r²SCAN run on lanthanum manganese rhodium arsenide La₂MnRh₄As₃ [No. 115] finished: D_calc = 8.73 g/cm³
r²SCAN run on LiPd₃Ge₂O₆ [No. 12] finished: D_calc = 7.27 g/cm³, energy relative to competing phases = -3 meV/atom, cohesive energy Ec = 4.56 eV per atom, density of states at the Fermi energy = 0.11 per eV per atom
r2SCAN+U run on FeTiMoO6 [P42nm] finished: D_calc = 5.02 g/cm³
r²SCAN run on CaMg2Sb2 [P-3m1] finished: D_calc = 3.88 g/cm³, energy relative to competing phases = -98 meV/atom, cohesive energy Ec = 3.01 eV per atom; vs expt.: density 3.95 g/cm³ (Al2CaSi2 type, direct density measurement)